Q: What does r2SCAN+U give for monoclinic Pb2MoO4 [P21/c, #14]?
A: The total magnetic moment is 2.00 μB/formula unit.